Computed values

At the LDA level, intermetallic CaPdCuGa2 (I-4m2, No. 119) (remark: doubtful: it relaxed to a cell whose proportions differ from the given one's by over 8%) shows a unit cell volume (Z = 2) of 172.0 Å³.
At the GGA-PBEsol level, Bi2CaSrB2S8 (Cm, No. 8) (remark: doubtful: two programs disagree under PBEsol) shows a unit cell volume of 631.8 Å³ and a number of formula units Z of 2.
According to SevenNet-0 (machine-learned potential), intermetallic Mg6ZnGa (I4/mmm, No. 139) has a cell volume (16 atoms) of 332.8 Å³ and a volume per atom of 20.80 Å³.
According to GGA-PBEsol, SiS2 (P3221, No. 154) has a volume of the unit cell of 188.9 Å³, a number of formula units Z of 3 and a volume per atom of 20.99 Å³.